Computed values

Hf2ON2 [I4/mmm], N vacancy
functional: r2SCAN with HSE06 band edges
remark: further charges may be stable
ZPL energy for electron capture by the +2 charge state: 1.88 eV
lattice reorganization energy λ (e⁻ capture, initial q = +2): 0.49 eV
average phonon energy ⟨ħω⟩ for electron trapping at a defect of charge +2: 58 meV
Huang–Rhys factor S (lower bound, electron capture, q = +2): 8.4
Eem (radiative e⁻ capture, initial charge +2): 1.39 eV

Fe1 Ni1 Pd2 [P4/mmm, tetragonal], +1% biaxial strain parallel to (001)
functional: HSE03
computed Eg: 0.00 eV